DFT results

## rock-salt chromium(III) nitride (No. 225)
MS2 results
elastic stiffness c33: 632 GPa
elastic stiffness c44: 156 GPa
elastic stiffness c66: 156 GPa

## rhombohedral MoSc<sub>6</sub>O<sub>12</sub> (No. 148)
PBEsol0 results
elastic stiffness c33: 345.2 GPa
elastic stiffness c44: 103.2 GPa
ν<sub>H</sub>: 0.307
longitudinal acoustic velocity (polycrystalline average): 8.240 km s⁻¹
polycrystalline transverse sound velocity: 4.346 km s⁻¹
Debye temperature derived from elastic moduli: 650.9 K

## hexagonal tungsten tetraboride (No. 194)
r²SCAN+D4 results
elastic stiffness c33: 1032 GPa
elastic stiffness c44: 180 GPa
elastic stiffness c66: 234 GPa

## V2Os (P-3m1)
HSE results
elastic stiffness c33: 472.2 GPa
elastic stiffness c44: 175.0 GPa
ν<sub>H</sub>: 0.278
longitudinal acoustic velocity (polycrystalline average): 6.407 km s⁻¹
polycrystalline transverse sound velocity: 3.551 km s⁻¹
Debye temperature derived from elastic moduli: 498.8 K

## trigonal BiInKH (No. 156)
r²SCAN results
elastic stiffness c33: 20.23 GPa
elastic stiffness c44: 12.19 GPa
ν<sub>H</sub>: 0.233
longitudinal acoustic velocity (polycrystalline average): 2.727 km s⁻¹
polycrystalline transverse sound velocity: 1.609 km s⁻¹
Debye temperature derived from elastic moduli: 172.2 K

## corundum-type divanadium trioxide (No. 167)
GGA-PBE results
elastic stiffness c33: 344 GPa
elastic stiffness c44: 131 GPa
elastic stiffness c66: 84.0 GPa
measured: C33 316 GPa (high-temperature metallic phase, 298 K), C44 80 GPa (trigonal, single crystal, 293 K, ultrasonic)

## hexagonal CuTi<sub>6</sub>P<sub>2</sub> (No. 189)
GGA-PBEsol results
elastic stiffness c33: 227.9 GPa
elastic stiffness c44: 104.5 GPa
ν<sub>H</sub>: 0.259
longitudinal acoustic velocity (polycrystalline average): 7.330 km s⁻¹
polycrystalline transverse sound velocity: 4.183 km s⁻¹
Debye temperature derived from elastic moduli: 566.6 K

## delta-aluminium oxide hydroxide (No. 31)
AM05 results
elastic stiffness c33: 361 GPa
elastic stiffness c44: 180 GPa
elastic stiffness c66: 131 GPa

## hexagonal Ti<sub>6</sub>BP<sub>2</sub> (No. 189)
HSE results
elastic stiffness c33: 278.1 GPa
elastic stiffness c44: 140.7 GPa
ν<sub>H</sub>: 0.212
longitudinal acoustic velocity (polycrystalline average): 8.517 km s⁻¹
polycrystalline transverse sound velocity: 5.147 km s⁻¹
Debye temperature derived from elastic moduli: 707.1 K

## fluorite calcium difluoride
GGA-PBE results
elastic stiffness c33: 154 GPa
elastic stiffness c44: 28.7 GPa
elastic stiffness c66: 28.7 GPa
measured: C44 34.09 GPa (single crystal, 273.1 K), C66 33.8 GPa (fluorite, single crystal)

## skutterudite cobalt triarsenide (No. 204)
AM05 results
elastic stiffness c33: 272 GPa
elastic stiffness c44: 83.5 GPa
elastic stiffness c66: 83.5 GPa

## rhombohedral ZnCd<sub>3</sub>Se<sub>2</sub>Te<sub>2</sub> (No. 160)
GGA-PBEsol results
elastic stiffness c33: 80.93 GPa
elastic stiffness c44: 14.41 GPa
ν<sub>H</sub>: 0.346
longitudinal acoustic velocity (polycrystalline average): 3.517 km s⁻¹
polycrystalline transverse sound velocity: 1.708 km s⁻¹
Debye temperature derived from elastic moduli: 184.7 K